| formula | symmetry | functional | remark | Pugh's ratio B/G | longitudinal wave speed cL [km/s] | S-wave velocity VS [km/s] | mean acoustic wave velocity [km/s] | Debye temperature (ΘD) [K] | minimum lattice thermal conductivity [W/mK] |
|---|---|---|---|---|---|---|---|---|---|
| tetragonal ordered ScSb0.2As0.8 | No. 87 | r²SCAN | metallic, and in good metals electrons carry most of the heat | 1.57 | 5.65 | 3.32 | 3.68 | 394 | 0.88 |
| trigonal LiCdMoF6 | No. 163 | r2SCAN+U | - | 2.73 | 4.76 | 2.36 | 2.65 | 337 | 0.96 |
| Pr2Co15Al2 | R-3m | r²SCAN | metallic, and in good metals electrons carry most of the heat | 2.77 | 5.18 | 2.56 | 2.87 | 361 | 1.0 |
| inverse spinel MgGa2O4 | No. 74 | r²SCAN | - | 1.94 | 7.87 | 4.35 | 4.85 | 668 | 2.0 |
| V2Co3Pt3 | Pmmm | r²SCAN | metallic, and in good metals electrons carry most of the heat | 1.65 | 5.15 | 2.98 | 3.31 | 418 | 1.1 |
| cubic Ru2GaSn | No. 225 | r²SCAN | metallic, and in good metals electrons carry most of the heat | 2.41 | 5.47 | 2.83 | 3.17 | 382 | 1.0 |
| monoclinic Ca2LaBiO6 | No. 14 | r²SCAN | - | 2.09 | 5.70 | 3.08 | 3.44 | 417 | 1.1 |
| tetragonal Ir8Cu | No. 139 | r²SCAN | metallic, and in good metals electrons carry most of the heat | 1.89 | 5.26 | 2.93 | 3.26 | 403 | 1.1 |
| monoclinic V2S3 | No. 11 | r²SCAN | - | 1.50 | 6.06 | 3.60 | 3.99 | 459 | 1.1 |
| MnGe(BO3)2 | R-3 | r2SCAN+U | - | 1.96 | 7.99 | 4.40 | 4.91 | 697 | 2.1 |
| hexagonal Ti4SnGeN2 | No. 187 | r²SCAN | metallic, and in good metals electrons carry most of the heat | 2.02 | 6.59 | 3.60 | 4.01 | 501 | 1.4 |
| tetragonal YMnNiGe2 | No. 119 | r²SCAN | metallic, and in good metals electrons carry most of the heat | 1.96 | 5.23 | 2.88 | 3.21 | 373 | 0.93 |
| tetragonal Sr4Mg3Al | No. 123 | r²SCAN | metallic, and in good metals electrons carry most of the heat | 1.54 | 4.01 | 2.36 | 2.62 | 238 | 0.45 |
| orthorhombic Ba6RhPt2 | No. 58 | r²SCAN | metallic, and in good metals electrons carry most of the heat | 2.24 | 2.41 | 1.28 | 1.43 | 121 | 0.22 |
| BaS2 | I4/mcm | r2SCAN+rVV10 | - | 2.22 | 4.37 | 2.32 | 2.59 | 256 | 0.55 |
| Sc2Ni3 | Cmce | r²SCAN | metallic, and in good metals electrons carry most of the heat | 3.54 | 5.49 | 2.49 | 2.80 | 339 | 0.96 |